{"formula": "Ag4Br3Cl", "sg": "Pm-3m", "xc": "PBEsol", "transverse speed of sound in a polycrystal [km/s]": 1.225, "elastic Debye temperature [K]": 147.1}
{"formula": "α-alane", "case": "+1.5% biaxial strain parallel to (0001)", "xc": "PBEsol", "transverse speed of sound in a polycrystal [km/s]": 5.422, "elastic Debye temperature [K]": 869.1}